Computed values

B4 Be24 C11 (space group Imm2); r2SCAN+rVV10; unit cell volume 524.2 Å³; number of atoms in the cell 78
TiRhIr2 (space group P4/mmm); DFT (r2SCAN); unit cell volume (4 atoms) 56.64 Å³; volume per atom 14.16 Å³
ZrAu2Al (space group P63/mmc); r2SCAN+SOC; unit cell volume 147.0 Å³; number of formula units Z 2; volume per atom 18.37 Å³
Cu2 Rb2 S4 Ti1 (space group P4₂/mcm); DFT (PBE); unit cell volume (Z = 2) 427.5 Å³
ordered Si₀.₅Ge₀.₅ (space group Iba2); hybrid DFT (HSE06); unit cell volume 311.7 Å³; number of atoms in the cell 16
Cl1 Cs3 I3 Rb1 (space group R3̄m); MACE-MPA-0 (machine-learned potential); unit cell volume (hexagonal axes) 1113 Å³; number of formula units Z 3
C4 Hf1 Nb2 V1 (space group I4/mmm); DFT (PBEsol); unit cell volume 172.8 Å³; number of atoms in the cell 16
RePtSe2Te2 (space group P-3m1); DFT (LDA) (remark: doubtful); unit cell volume 128.1 Å³; number of formula units Z 1
Bi1 Cr1 O3 (space group I4̄2d); PBE+U; unit cell volume (Z = 8) 520.0 Å³
Sc4Os7As6 (space group Im-3m); DFT (r2SCAN); unit cell volume (34 atoms) 536.9 Å³
Al1 B1 N1 P1 (space group P3m1); rev-vdW-DF2; unit cell volume (8 atoms) 108.3 Å³
Be2Zn2STe3 (space group Pmm2); hybrid DFT (HSE06); unit cell volume 185.8 Å³; number of atoms in the cell 8